{"formula": "Al0.7Ge0.3O1.65 gate dielectric on GaN", "xc": "r²SCAN with hybrid band edges", "remark": "a learned potential made the glass", "hole tunneling barrier [eV]": 1.644}
{"formula": "wolframite-type ScNbO4", "sg": "P2/c", "case": "at 600 K", "xc": "DFT (r2SCAN)", "cubic anharmonic force as a percentage of the harmonic force at classical thermal displacements": 21, "percentage contribution of four-phonon processes to the scattering of heat-carrying phonons": 8, "percentage contribution of tunneling to thermal conductivity": 19}
{"formula": "Se31Ge28As26Sb15 glass", "xc": "r²SCAN with HSE06's shift", "remark": "a learned potential made the glass", "refractive index n at λ = 1550 nm": 4.118}
{"formula": "Mn2IrGa", "sg": "P4/mmm", "xc": "DFT (r2SCAN)", "principal component of the electric field gradient at the manganese site [×10²¹ V/m²]": 4.29, "Mn-site field-gradient asymmetry parameter": 0.35, "magnitude of the Mn quadrupole coupling constant [MHz]": 34.2, "highest nuclear quadrupole resonance frequency of manganese [MHz]": 10.0, "principal component of the electric field gradient at the gallium site [×10²¹ V/m²]": 1.72, "Ga-site field-gradient asymmetry parameter": 0.00}
{"formula": "Au2CuSn", "sg": "R3m", "xc": "r²SCAN+D3(BJ)-ATM", "DOS near EF (about ±0.2 eV) [states/eV per atom]": 0.319, "mean carrier speed at the Fermi energy [10⁵ m/s]": 10.55}
{"formula": "Cu2MoS4", "sg": "P-42m", "case": "Cl on S's site", "xc": "hybrid DFT (HSE06)", "(+/0) charge transition level above the VBM [eV]": 0.90, "(+/0) charge transition level below the CBM [eV]": 0.93}
{"formula": "SrCu2GeS4", "sg": "P3221", "xc": "DFT (r2SCAN)", "unit-cell edge length a [angstrom]": 6.138, "c [angstrom]": 15.21, "theoretical density [g/cc]": 4.173, "avg. NN distance rNN [angstrom]": 2.354, "measured": "SrCu2GeS4 (trigonal): density = 4 g/cm³ (directly measured density)"}
{"formula": "orthorhombic Ag8SnSe6", "xc": "DFT (r2SCAN)", "shear modulus μ [GPa]": 12.3, "Young's modulus [GPa]": 33.5, "negative ratio of transverse to axial strain": 0.36, "theoretical density [g/cc]": 6.94, "bulk modulus B [GPa]": 41.1, "elastic anisotropy index Aᵁ": 0.34, "measured": "density = 7.072 g/cm³ (orthorhombic, calculated from lattice parameters, X-ray)"}
{"formula": "SrCoAl4", "sg": "Pmma", "case": "(102) surface, no spin", "xc": "DFT (r2SCAN)", "surface energy σ [J/m2]": 1.19}
{"formula": "NaBrO2", "sg": "P21/c", "xc": "DFT (r2SCAN)", "elastic modulus c11 [GPa]": 57.9, "elastic modulus c12 [GPa]": 10.2, "elastic modulus c13 [GPa]": 8.4, "elastic modulus c22 [GPa]": 36.0, "elastic modulus c23 [GPa]": 18.0, "elastic modulus c33 [GPa]": 24.3}
{"formula": "pyrite-type SnO2", "sg": "Pa-3", "xc": "hybrid DFT (HSE06)", "magnetic moment per atom [μB/atom]": 0.00}
{"formula": "ZrIrZn2", "sg": "Pmmn", "xc": "DFT (r2SCAN)", "density of electronic states at εF [per eV per atom]": 0.37}
{"formula": "SrLa2Bi9", "sg": "P4/mmm", "xc": "r²SCAN+rVV10", "perceptual lightness L*": 86, "CIE 1976 a* coordinate": 2, "b* (CIELAB color)": 4, "CIELAB chroma C*": 4}
{"formula": "TiIr3(110)/AlN(11-20) interface", "xc": "r²SCAN+rVV10 with HSE06 band edges", "remark": "this method failed a lab check: a barrier's change between two metals on one substrate", "n-type Schottky barrier [eV]": 3.03, "p-type Schottky barrier [eV]": 2.61}
{"formula": "MoAl15C8", "sg": "P3m1", "xc": "DFT (r2SCAN)", "V/N [A^3/atom]": 13.2}
{"formula": "K3USn2Se6", "sg": "C2/m", "xc": "hybrid DFT (HSE06)", "computed Eg^dir [eV]": 1.32}
{"formula": "YIn(BO3)2", "sg": "R-3", "xc": "DFT (r2SCAN)", "average phonon frequency of the Y atoms [cm⁻¹]": 176, "average phonon frequency of the In atoms [cm⁻¹]": 172, "average phonon frequency of the B atoms [cm⁻¹]": 898, "average phonon frequency of the O atoms [cm⁻¹]": 498}
{"formula": "Mn2FeCo4Ni5", "sg": "Pmm2", "case": "(001)-plane biaxial strain: -1.5%", "xc": "PBEsol+DMFT", "largest long-lived d-shell local moment in the paramagnetic state [Bohr magnetons]": 3.057, "maximum instantaneous local moment of a d shell [Bohr magnetons]": 3.345}
{"formula": "Rb2Ca2Si3O9", "sg": "Pc", "xc": "DFT (r2SCAN)", "elastic modulus c11 [GPa]": 123, "elastic modulus c12 [GPa]": 43.8, "elastic modulus c13 [GPa]": 37.5, "elastic modulus c22 [GPa]": 92.4, "elastic modulus c23 [GPa]": 49.7, "elastic modulus c33 [GPa]": 106}
{"formula": "Zr(SeO3)2", "sg": "P-3m1", "xc": "r²SCAN+rVV10", "theoretical density [g/cc]": 4.09, "measured": "Zr(SeO3)2 (phase not stated): density = 4.3 g/cm³"}
{"formula": "SiI4", "sg": "Pa-3", "xc": "optB86b-vdW", "computed Eg^dir [eV]": 2.53}
{"formula": "LaRuGa5", "sg": "P4/mmm", "xc": "DFT (r2SCAN)", "formation energy per atom [eV per atom]": -0.48}
{"formula": "In3Ga2Al2N7", "sg": "I-4m2", "xc": "DFT (r2SCAN)", "hole eff. mass (directional harmonic avg.) [mₑ]": 0.424}
{"formula": "KCO2N3", "sg": "P21/c", "xc": "DFT (r2SCAN)", "K0 [GPa]": 17}